formula	symmetry	system	theory	result
BiCdO3	R3	-	r2SCAN meta-GGA	energy above hull 22 meV/atom; cohesive energy 3.53 eV/atom; density 8.51 g/cm³; formation energy with spin-orbit coupling -1.055 eV/atom
CaIrP	Pmc2_1	-	r2SCAN meta-GGA	electrons per atom (filled shells, Ir 5d) 8.2; band centre from the Fermi level (filled shells, Ir 5d) -2.88 eV; electrons per atom (filled shells, P 3p) 3.9; band centre from the Fermi level (filled shells, P 3p) -4.08 eV
Ba5CrN5 (11-1)	C2/m	N termination above 2 Ba, from the bulk band edges	HSE06 hybrid DFT	surface ionization energy 2.63 eV
Sr2GeI6	R-3m	-	r2SCAN+rVV10 shifted to the HSE06 gap	calculated onset above band gap 0.71 eV; onset of direct absorption at 10 per μm 3.56 eV; direct absorption at 589 nm 0.00 per μm; efficiency of an ideal solar cell 0.5 μm thick by direct absorption 3.6 %
Ag6Zn5Al	Cmmm	-	r2SCAN meta-GGA	interband ε2 (3 eV) 12; interband ε2 (5 eV) 2.8
VTe3	Cmcm	-	r2SCAN+rVV10	states at the Fermi level 0.38 per eV per atom
MgCr4Se8	F-43m	temperature: 600 K	r2SCAN meta-GGA	frequency below which heat is carried in 100 nm grains (50%) 41 cm-1; frequency below which heat is carried in 100 nm grains (90%) 100 cm-1
Ag2HgSnTe3S	Cm	(010) surface, ending in Te over Ag	r2SCAN+rVV10	outer atoms move out from slab middle (Te) 0.13 Å
BaP3	C2/m	electron transport	HSE06 + spin-orbit coupling	Seebeck coefficient at 600 K (doping 1e+18 per cm³) -527 μV/K; Seebeck coefficient at 600 K (doping 1e+19 per cm³) -330 μV/K; Seebeck coefficient at 600 K (doping 1e+20 per cm³) -144 μV/K
Zr2W2C3	R-3m	iron substituting for tungsten (Fe_W), 1 in every 8 substituted	r2SCAN meta-GGA	substitution energy 1.17 eV
Ta4CrMn	P4/mmm	-	r2SCAN meta-GGA	volume 15.7 Å³ per atom
Zr6NiSn2	P-62m	-	r2SCAN meta-GGA	plasma frequency 3.67 eV; rms Fermi velocity 3.74 ×10⁵ m/s; resistivity times mean free path 13.9 ×10⁻¹⁶ Ω m²; lowest plasma frequency 2.10 eV; highest plasma frequency 5.62 eV; resistivity times mean free path along best axis 6.09 ×10⁻¹⁶ Ω m²